At the r2SCAN+rVV10 level, SnFrP in P6₃mc shows a hull distance of 29 meV/atom, a density of 6.04 g/cm³ and a DFT+SOC formation energy of -0.399 eV per atom. According to r2SCAN+U, FeBi₁₂O₂₀ in I222 has a DOS effective mass md* of the conduction band of 6.7 mₑ, a 300 K effective density of conduction-band states NC of 4.3e+20 per cm³, an energy difference from the first conduction band to the next with the same spin of 1.80 eV, a ΔE from CBM to opposite-spin CBM of 1.69 eV, an effective hole mass of 8.4 mₑ and a hole DOS mass mdh of 5.4 mₑ. According to HSE06, Mg2CuAuSb2 in Pm has a theoretical bandgap energy of 0.00 eV. According to r2SCAN+rVV10, C₁₉H₁₃ClO₂ in P2₁ has a hull distance of 237 meV/atom, a cohesive energy of 5.32 eV per atom and a density of 1.51 g/cm³.